Computed values

compound & symmetry & method & remark & net magnetic moment [μB/formula unit] \\
\hline
orthorhombic intermetallic WMn & Cmmm & DFT-PBE & another spin order may be lower & 1.33 \\